DFT results

Task: estimate the r²SCAN result for Y₂Ca₂O₅ (P1̄).
Answer: heat of formation -3.5 eV per atom

Task: estimate the r²SCAN result for CdMgO₂ (R3̄m).
Answer: heat of formation -2.1 eV per atom

Q: What does r²SCAN give for ZnNaAs (P6₃mc) (remark: doubtful: it includes the strain energy of another functional's geometry)?
A: The heat of formation is -0.5 eV per atom.

Q: What does LDA give for Au2Zn3Ga3 (R32)?
A: The heat of formation is -0.1 eV per atom.